Computed values

[r²SCAN] ZnTa2O6 (P42/mnm): m_e* (DOS) = 5.1 m_0, effective density of states in the conduction band at 300 K = 2.8e+20 per cm³, ΔE to next CB = 0.00 eV, effective hole mass = 2.1 m_0, hole density-of-states effective mass = 2.0 m_0, valence-band effective DOS at 300 K = 7.2e+19 per cm³
[r2SCAN+rVV10] C₁₅H₁₆ClN₃O₄ (No. 2): m_e* (DOS) = 16 m_0, effective density of states in the conduction band at 300 K = 1.6e+21 per cm³, ΔE to next CB = 0.11 eV, effective hole mass = 9.9 m_0, hole density-of-states effective mass = 7.6 m_0, valence-band effective DOS at 300 K = 5.3e+20 per cm³